First-principles data

Formula; Symmetry; Functional; Remark; Result
KLi2SbSe4; I-42m; r2SCAN; -; volume of the unit cell (Z = 2) 440.8 Å³
TiFeCoIn; F-43m; r2SCAN; -; unit cell volume (Z = 4) 217.2 Å³
monoclinic Cs3Ce2PaSe6; C2/m; r2SCAN+rVV10; -; "cell volume V 823.7 Å³; number of formula units Z 2"
orthorhombic Rh2AgZn3; Cmmm; r2SCAN+rVV10; -; "unit cell volume 164.5 Å³; number of atoms in the cell 12"
Cd2ZnSTe2; P3m1; r2SCAN+D3(BJ); -; "conventional cell volume 174.1 Å³; number of atoms in the cell 6; volume per atom 29.02 Å³"
cubic HfSi7; Fm-3m; OFR2; -; unit-cell volume (32 atoms) 474.6 Å³
A15 V3Ir; Pm-3n; LDA; -; "conventional cell volume 103.2 Å³; number of formula units Z 2"
rhombohedral ZnHfO3; R3c; LDA; -; cell volume (hexagonal axes, Z = 6) 332.9 Å³
hexagonal MoPt3; P63/mmc; PBEsol; -; unit cell volume (8 atoms) 120.0 Å³
tetragonal CsCu2AsO4; I-42d; r2SCAN+U; -; "unit cell volume (32 atoms) 623.0 Å³; volume per atom 19.47 Å³"
Ta2W2SSe7; P3m1; PBE+D3(BJ); -; "volume of the conventional unit cell 243.0 Å³; number of formula units Z 1; volume per atom 20.25 Å³"
CoNiSi2; Pmc21; PBE; -; "volume of the unit cell 95.65 Å³; number of formula units Z 2"
monoclinic SnSi3Se8; C2; HSE06; -; "volume of the conventional unit cell 680.5 Å³; number of formula units Z 2"
tetragonal ordered Mg1.5Cd1.5Pt2Au; I4/mmm; MS0; -; "unit cell volume 395.7 Å³; number of atoms in the cell 24; volume per atom 16.49 Å³"
tetragonal TiMnRh2; P4/mmm; PBEsol; not the ground state; "unit cell volume (4 atoms) 55.16 Å³; volume per atom 13.79 Å³"
PtSbSe3; C2/m; vdW-DF2; -; "unit cell volume 546.1 Å³; number of atoms in the cell 20; volume per atom 27.31 Å³"
cubic RhSi2; Fm-3m; PBEsol; -; volume of the unit cell (Z = 4) 179.0 Å³
tetragonal HoY2O4I; P4/mmm; r2SCAN; -; "unit-cell volume (Z = 1) 144.0 Å³; volume per atom 18.00 Å³"
TaWRu6; P4/mmm; r2SCAN; -; "unit-cell volume (Z = 1) 114.4 Å³; volume per atom 14.30 Å³"
Zn2Pb2As3P; R3m; PET-MAD-S 1.6 (machine-learned potential); -; "unit cell volume (hexagonal axes) 623.2 Å³; number of formula units Z 3; volume per atom 25.97 Å³"
monoclinic Sb2Ga2Se3Te3; P2/m; r2SCAN+D3(BJ); -; "cell volume 272.5 Å³; number of formula units Z 1; volume per atom 27.25 Å³"
hexagonal Ti2P4S; P-6m2; PBE; -; "cell volume 153.2 Å³; number of atoms in the cell 7"
orthorhombic dicalcium silicide; -; PBEsol; -; "volume of the unit cell 318.9 Å³; number of formula units Z 4"
monoclinic Bi2Mg10Te7; C2; r2SCAN+rVV10; -; "conventional cell volume (38 atoms) 1249 Å³; volume per atom 32.88 Å³"
orthorhombic CaYIr2Rh2; Imm2; PBEsol; -; "unit cell volume 208.0 Å³; number of atoms in the cell 12; volume per atom 17.33 Å³"
tetragonal TaIr3Al2; P4/mmm; HISS; -; "volume of the conventional unit cell 83.57 Å³; number of atoms in the cell 6"
orthorhombic LaFe3Sn6; Pmmn; PBE; -; "unit cell volume 419.4 Å³; number of atoms in the cell 20"
monoclinic PbCd3S4; Cm; PET-OMAD-S (machine-learned potential); -; "unit-cell volume 404.3 Å³; number of formula units Z 2"
orthorhombic CsTlOF2; Cmc21; HSE06; -; volume of the conventional unit cell (Z = 4) 429.4 Å³
orthorhombic Ti3Sn7O20; Cmmm; r2SCAN; -; unit cell volume (60 atoms) 695.4 Å³
trigonal Mg3Pd3SnSb2; P3m1; PBEsol; -; "conventional cell volume (9 atoms) 184.9 Å³; volume per atom 20.54 Å³"
MgTe; P42/mnm; PET-MAD-S 1.6+D3(BJ) (machine-learned potential); -; unit cell volume (8 atoms) 276.7 Å³